Simulation summary

Ce$_3$LaNa$_4$S$_8$ in R$\bar{3}$m
functional: r²SCAN
total magnetic moment per formula unit: 1.00 μB

Co$_2$Pd in P$\bar{3}$m1
functional: GGA-PBE
net magnetic moment: 3.80 μB per formula unit